PBEsol, harmonic, at constant volume gives RbAc2CuTeSe3 (Cmcm) a harmonic C_v(298 K) from PBEsol of 195.2 J/(mol K).

PBEsol, harmonic, at constant volume gives Li3SmSb2 (P-3m1) a harmonic C_v(298 K) from PBEsol of 135.0 J/(mol K).

PBEsol, harmonic, at constant volume predicts that NaDyPb2 (P4/mmm) has a harmonic C_v(298 K) from PBEsol of 98.4 J/(mol K).

PBEsol, harmonic, at constant volume predicts that Pt4Be3 (P4/mmm) has a harmonic C_v(298 K) from PBEsol of 148.4 J/(mol K).

PBEsol, harmonic, at constant volume gives TbAuSi (P63mc) a harmonic C_v(298 K) from PBEsol of 70.5 J/(mol K).

PBEsol, harmonic, at constant volume gives LiSmS2 (R-3m) a harmonic C_v(298 K) from PBEsol of 92.8 J/(mol K).

PBEsol, harmonic, at constant volume predicts that Th2(CN2)N2 (P-1) has a harmonic C_v(298 K) from PBEsol of 128.8 J/(mol K).

PBEsol, harmonic, at constant volume gives Ca3Y5P4 (R-3m) (element: Ca) a harmonic C_v(298 K) from PBEsol of 278 J/(mol K).

PBEsol, harmonic, at constant volume predicts that KBaAu4 (P6/mmm) has a harmonic C_v(298 K) from PBEsol of 147.6 J/(mol K).

PBEsol, harmonic, at constant volume gives BaSmCuFeO5 (P4mm) a harmonic C_v(298 K) from PBEsol of 189.0 J/(mol K).

PBEsol, harmonic, at constant volume predicts that Pb3SnTe4 (R-3m) has a harmonic C_v(298 K) from PBEsol of 197.6 J/(mol K).

PBEsol, harmonic, at constant volume gives ZrRuSn (P-62m) (element: Sn) a harmonic C_v(298 K) from PBEsol of 71.4 J/(mol K).

PBEsol, harmonic, at constant volume predicts that HoAg2In (Fm-3m) has a harmonic C_v(298 K) from PBEsol of 97.6 J/(mol K).

PBEsol, harmonic, at constant volume predicts that Rb2LiYP2 (P-4m2) has a harmonic C_v(298 K) from PBEsol of 139.2 J/(mol K).

PBEsol, harmonic, at constant volume predicts that AlB2-type ScB2 (P6/mmm) has a harmonic C_v(298 K) from PBEsol of 47.7 J/(mol K).

PBEsol, harmonic, at constant volume gives filled skutterudite LaOs4P12 (element: La) a harmonic C_v(298 K) from PBEsol of 359 J/(mol K).

PBEsol, harmonic, at constant volume gives TmAgSn (P-62m) a harmonic C_v(298 K) from PBEsol of 72.9 J/(mol K).

PBEsol, harmonic, at constant volume predicts that Li9Y (R-3m) (element: Y) has a harmonic C_v(298 K) from PBEsol of 229 J/(mol K).

PBEsol, harmonic, at constant volume predicts that NaBF4 (I41/a) has a harmonic C_v(298 K) from PBEsol of 108.6 J/(mol K). Experiment gives NaBF4 (Cmcm) a heat capacity of 120.3 J/(mol K) (298 K).

PBEsol, harmonic, at constant volume predicts that Pm3SnSe2 (Immm) has a harmonic C_v(298 K) from PBEsol of 145.2 J/(mol K).

PBEsol, harmonic, at constant volume predicts that BiCuOSe (P4/nmm) has a harmonic C_v(298 K) from PBEsol of 92.4 J/(mol K).

PBEsol, harmonic, at constant volume predicts that CaNiSi3 (I4mm) has a harmonic C_v(298 K) from PBEsol of 110.5 J/(mol K).

PBEsol, harmonic, at constant volume gives ThRhP (I41md) a harmonic C_v(298 K) from PBEsol of 69.9 J/(mol K).

PBEsol, harmonic, at constant volume gives YPd2Ge2 (I4/mmm) (element: Ge) a harmonic C_v(298 K) from PBEsol of 119.0 J/(mol K).

PBEsol, harmonic, at constant volume predicts that Eu2CuO4 (I4/mmm) has a harmonic C_v(298 K) from PBEsol of 148.4 J/(mol K).

PBEsol, harmonic, at constant volume predicts that NiSiSe (Pca21) has a harmonic C_v(298 K) from PBEsol of 66.6 J/(mol K).

PBEsol, harmonic, at constant volume gives ScAuGe (P63mc) (element: Au) a harmonic C_v(298 K) from PBEsol of 71.1 J/(mol K).

PBEsol, harmonic, at constant volume gives Ag5BiSe4 (Cmc21) a harmonic C_v(298 K) from PBEsol of 243 J/(mol K).

PBEsol, harmonic, at constant volume predicts that NbZn2Ga (P42/mmc) has a harmonic C_v(298 K) from PBEsol of 94.0 J/(mol K).

PBEsol, harmonic, at constant volume predicts that SrIrSi (P213) has a harmonic C_v(298 K) from PBEsol of 69.3 J/(mol K).

PBEsol, harmonic, at constant volume predicts that SrAgAs (P63/mmc) (element: Sr) has a harmonic C_v(298 K) from PBEsol of 72.6 J/(mol K).

PBEsol, harmonic, at constant volume predicts that TbB2C2 (P4/mbm) (element: Tb) has a harmonic C_v(298 K) from PBEsol of 71.0 J/(mol K).